compound	space group	system	functional	result
Sn2Ge3C(11-20) slab	P3m1, #156	7.9 Å thick	DFT (PBEsol)	N(E) within ~0.2 eV of EF 0.237 states/eV per atom
Ga4V2Zr	I4/mmm, #139	-	r²SCAN+D3(BJ)-ATM	N(E) within ~0.2 eV of EF 0.327 states/eV per atom
Cd4SrGe3	P4/mmm, #123	-	HSE06 hybrid DFT	N(E) within ~0.2 eV of EF 0.160 states/eV per atom
Hf2TaAu	P4/mmm	(110) surface, 11.8 Å film	SG4	N(E) within ~0.2 eV of EF 0.931 states/eV per atom
CuAg9(101) slab	P4/mmm, #123	11.3 Å thick	HSE03	N(E) within ~0.2 eV of EF 0.247 states/eV per atom
TaSi2C3	P3m1, #156	constrained to the GeSi2C3 lattice	rev-vdW-DF2	N(E) within ~0.2 eV of EF 0.395 states/eV per atom
RuTaGe	P-6m2, #187	-	WC	N(E) within ~0.2 eV of EF 0.498 states/eV per atom; mean carrier speed at the Fermi energy 5.866 10⁵ m/s
Ir4Zr3HfCa2	C222, #21	-	DFT (PBEsol)	N(E) within ~0.2 eV of EF 0.690 states/eV per atom